Within r2SCAN, monoclinic CrWCl$_6$ (space group Cm) is found to have a net moment of 4.0 μB/formula unit. Within PBEsol, monoclinic CuGaO$_2$ (copper gallium oxide) (space group Pm) is found to have a net moment of 0.08 μB/formula unit. monoclinic Sc$_6$AsS$_5$ (space group C2/m) was studied in r2SCAN, where its net moment equals 0.00 μB/formula unit. orthorhombic YFeO$_3$ (yttrium orthoferrite) (space group Imma) was studied in r2SCAN (remark: another spin order may be lower), where its net moment equals 4.96 μB/formula unit.